Calculations on BrPo (C2/m) with r2SCAN+rVV10 yield a unit-cell volume (16 atoms) of 553.3 Å³. With DFT (LDA), we obtain for CGe6Sn (P3m1) a unit-cell volume (8 atoms) of 167.6 Å³. With r2SCAN+rVV10, we obtain for Ge12Rb4Si11 (Pm-3n) a unit-cell volume of 1192 Å³ and a number of formula units Z of 2. Calculations on CdCu2Sn (P-6m2) with DFT-PBEsol yield a unit-cell volume of 71.59 Å³ and a number of formula units Z of 1. Calculations on AsCdK (P4/nmm) with DFT-HSE06 yield a unit-cell volume (6 atoms) of 167.0 Å³. With DFT-r2SCAN, we obtain for CdHgSe3Zn (Imm2) a unit-cell volume (Z = 2) of 322.6 Å³. With DFT-r2SCAN, we obtain for CaScTl6 (P4/mmm) a unit-cell volume (Z = 1) of 211.9 Å³. With MACE-MPA-0 (machine-learned potential), we obtain for Li18SbAs5 (P-62m) a unit-cell volume of 404.8 Å³, a number of formula units Z of 1 and a volume per atom of 16.87 Å³. Calculations on Ca2CoRuSn4 (Amm2) with DFT-r2SCAN yield a unit-cell volume of 347.2 Å³ and a number of atoms in the cell of 16. With PET-MAD-S 1.6 (machine-learned potential), we obtain for GeSnTe2 (Cm) a unit-cell volume of 733.1 Å³ and a number of formula units Z of 6. With DFT-r2SCAN, we obtain for Al4NiPt2Ru (Cmmm) a unit-cell volume of 214.1 Å³, a number of formula units Z of 2 and a volume per atom of 13.38 Å³. With DFT-HSE06, we obtain for CTiV (I41md) a unit-cell volume of 280.2 Å³ and a number of atoms in the cell of 24. Calculations on W2GaC (R3m) with DFT-PBEsol yield a unit-cell volume (hexagonal axes, 12 atoms) of 155.3 Å³. Calculations on Ge2IrLu (Immm) with DFT-r2SCAN yield a unit-cell volume of 589.4 Å³ and a number of atoms in the cell of 32. Calculations on Co2Al3F15 (P2/m) with r2SCAN+U yield a unit-cell volume (20 atoms) of 256.2 Å³. With DFT-r2SCAN, we obtain for Al3CuHf2Ir2Zr (Amm2) a unit-cell volume (18 atoms) of 302.9 Å³. Calculations on CN2O2Sm2 (P-3m1) with DFT-HSE06 yield a unit-cell volume (Z = 1) of 104.4 Å³. Calculations on MgSe4SnZn (I-4) with PET-MAD-S 1.6 (machine-learned potential) yield a unit-cell volume (Z = 2) of 381.3 Å³ and a volume per atom of 27.24 Å³. Calculations on Zn4As (Pm-3m) with DFT-r2SCAN yield a unit-cell volume of 113.9 Å³ and a number of formula units Z of 1. With r2SCAN+U+rVV10, we obtain for Cu3O2(BO3) (P21/c) a unit-cell volume of 351.4 Å³, a number of formula units Z of 4 and a volume per atom of 9.760 Å³. Calculations on normal spinel magnesium orthotitanate with TPSS yield a unit-cell volume of 599.0 Å³ and a number of formula units Z of 8. Calculations on Al3In4Sb7 (R3m) with r2SCAN+D3(BJ)-ATM+SOC yield a unit-cell volume (hexagonal axes, Z = 3) of 1354 Å³ and a volume per atom of 32.23 Å³. Calculations on KWO3 (Pm-3m) with optB86b-vdW yield a unit-cell volume of 61.31 Å³, a number of atoms in the cell of 5 and a volume per atom of 12.26 Å³. With r2SCAN+rVV10, we obtain for MnC6H2O4N2·2H2O (P-1) a unit-cell volume of 196.8 Å³ and a number of formula units Z of 1. Calculations on AgZn4 (C2/m) with DFT-PBEsol yield a unit-cell volume (Z = 2) of 145.3 Å³. With DFT-HSE06, we obtain for Pt5RhY2Zr4 (I4/mmm) a unit-cell volume of 469.7 Å³, a number of atoms in the cell of 24 and a volume per atom of 19.57 Å³. With r2SCAN+SOC, we obtain for Ge2Ru (I4/mcm) a unit-cell volume (12 atoms) of 186.1 Å³ and a volume per atom of 15.51 Å³. With EAM (force field), we obtain for Co3NiTa4 (Amm2) a unit-cell volume (Z = 2) of 221.0 Å³. Calculations on ZrN (Immm) with MACE-MPA-0 (machine-learned potential) yield a unit-cell volume (4 atoms) of 48.97 Å³. Calculations on CNb2O2Se (P21) with DFT-PBEsol yield a unit-cell volume (Z = 2) of 181.5 Å³. Calculations on Sb2Pb2O7 (Fd-3m) with SevenNet-0 (machine-learned potential) yield a unit-cell volume of 1279 Å³ and a number of atoms in the cell of 88. Calculations on CrC (Fm-3m) with DFT-PBEsol yield a unit-cell volume (Z = 4) of 65.68 Å³.